At the r²SCAN level, LiMgBN2 in R3m shows a volume of the conventional unit cell (hexagonal axes, Z = 3) of 169.5 Å³ and a volume per atom of 11.30 Å³. At the optPBE-vdW level, hexagonal Zr6IrSe2 in P-62m shows a volume of the conventional unit cell (9 atoms) of 183.4 Å³. At the r²SCAN level, Pd4Pt4Sn in I4/mmm shows a volume of the conventional unit cell (18 atoms) of 278.5 Å³ and a volume per atom of 15.47 Å³. According to r²SCAN, tetragonal Au4Ag5 in I4/mmm has a volume of the conventional unit cell (Z = 2) of 313.3 Å³.